Compound & Symmetry & Theory & Remark & Result \\
\hline
Eu$_{2}$Mn$_{2}$S$_{3}$I$_{2}$ & P$\bar{3}$m1, No. 164 & DFT (PBE) & - & cell volume V (9 atoms) 246.0 Å³ \\
Zn$_{2}$ScIn$_{3}$O$_{8}$ & R$\bar{3}$m, No. 166 & SG4 & - & volume of the conventional unit cell (hexagonal axes, 42 atoms) 526.0 Å³; volume per atom 12.52 Å³ \\
BaPbHgO$_{2}$Br$_{2}$ & Cm, No. 8 & MACE-MPA-0+D3(BJ) (machine-learned potential) & - & cell volume 353.3 Å³; number of atoms in the cell 14; volume per atom 25.23 Å³ \\
Cd$_{4}$Bi$_{6}$ICl & C2, No. 5 & vdW-DF-cx & - & conventional cell volume 789.2 Å³; number of formula units Z 2 \\
CsRbSnI4Br2 & I-4m2 & DFT (PBEsol) & - & cell volume (Z = 2) 719.2 Å³; volume per atom 39.96 Å³ \\
chromium orthoniobate & C2/m, No. 12 & r2SCAN+U & - & conventional cell volume (24 atoms) 300.2 Å³; volume per atom 12.51 Å³ \\
C$_{23}$H$_{18}$Ag$_{2}$N$_{12}$ & P1, No. 1 & r2SCAN+rVV10 & - & volume of the unit cell 628.1 Å³; number of formula units Z 1 \\
TaRuCuPt$_{3}$ & R3m, No. 160 & DFT (PBEsol) & - & unit cell volume (hexagonal axes) 269.7 Å³; number of atoms in the cell 18 \\
MoNiSi & F$\bar{4}$3m, No. 216 & DFT (PBEsol) & - & volume of the conventional unit cell (Z = 4) 170.4 Å³ \\
lanarkite-type lead oxymolybdate & - & DFT-LDA & - & cell volume 507.2 Å³; number of atoms in the cell 32; volume per atom 15.85 Å³ \\
Co2Pd2Pt6Si & P4/mmm & r2SCAN meta-GGA & - & unit cell volume 162.5 Å³; number of formula units Z 1 \\
AuZn8 & I4/mmm & r2SCAN meta-GGA & - & cell volume 261.2 Å³; number of atoms in the cell 18 \\
AgLa & Pm$\bar{3}$m, No. 221 & r2SCAN-L & - & unit cell volume (Z = 1) 55.98 Å³; volume per atom 27.99 Å³ \\
Cd3MnSe4 & P-43m & r2SCAN+rVV10 & - & conventional cell volume (Z = 1) 219.9 Å³ \\
Cs$_{3}$TlF$_{6}$ & Fm$\bar{3}$m, No. 225 & DFT (PBEsol) & - & cell volume V 950.4 Å³; number of atoms in the cell 40; volume per atom 23.76 Å³ \\
TiFeAl & Imma, No. 74 & r2SCAN meta-GGA & - & volume of the unit cell (12 atoms) 172.4 Å³ \\
LiAg & P4/mmm & DFT (PBE) & - & volume of the unit cell 31.97 Å³; number of atoms in the cell 2 \\
ScMo$_{2}$Cr & P2/m, No. 10 & SevenNet-0 (machine-learned potential) & - & volume of the conventional unit cell 65.19 Å³; number of formula units Z 1 \\
Sc$_{3}$InN$_{4}$ & I4/mmm, No. 139 & PET-OMat-S (machine-learned potential) & - & unit cell volume 190.7 Å³; number of formula units Z 2; volume per atom 11.92 Å³ \\
KNaZr2O6 & Cm & r2SCAN meta-GGA & - & conventional cell volume 281.9 Å³; number of formula units Z 2 \\
ScPt$_{3}$ & P6$_{3}$/mmc, No. 194 & r2SCAN meta-GGA & - & conventional cell volume (Z = 4) 253.0 Å³; volume per atom 15.81 Å³ \\
CaF2 & Fm-3m & AFQMC & - & conventional cell volume (Z = 4) 161.5 Å³ \\
WMo$_{2}$S$_{5}$Se & P3m1, No. 156 & GFN1-xTB (tight binding) & doubtful: it relaxed to a cell whose proportions differ from the given one's by over 8% & cell volume V 157.7 Å³; number of atoms in the cell 9 \\
strontium dialuminate & C2/c, No. 15 & r2SCAN meta-GGA & - & unit-cell volume (Z = 4) 628.3 Å³ \\
Ga$_{3}$AlP$_{4}$ & Pmm2, No. 25 & r2SCAN meta-GGA & - & unit cell volume 162.7 Å³; number of atoms in the cell 8 \\
Sn5SiC6 & Cm & DFT (PBEsol) & - & volume of the conventional unit cell 364.4 Å³; number of formula units Z 2 \\
Li$_{2}$CoCrO$_{4}$ & Imma, No. 74 & r2SCAN+U & - & cell volume (Z = 4) 266.2 Å³ \\
BaFe$_{2}$Al$_{9}$H$_{2}$ & Cmmm, No. 65 & r2SCAN meta-GGA & - & volume of the unit cell 438.2 Å³; number of atoms in the cell 28 \\
InGaO$_{3}$ & R$\bar{3}$, No. 148 & r2SCAN+rVV10 & - & unit cell volume (hexagonal axes, Z = 6) 331.3 Å³ \\
defect chalcopyrite zinc indium telluride & - & HSEsol & - & unit cell volume (Z = 2) 459.5 Å³; volume per atom 32.82 Å³ \\
CsInBr3 & I4/m & r2SCAN+rVV10 & - & conventional cell volume (Z = 4) 738.4 Å³ \\
W$_{2}$SSe$_{3}$ & Pmn2$_{1}$, No. 31 & PET-OMAD-S+D3(BJ) (machine-learned potential) & - & unit cell volume 219.2 Å³; number of atoms in the cell 12 \\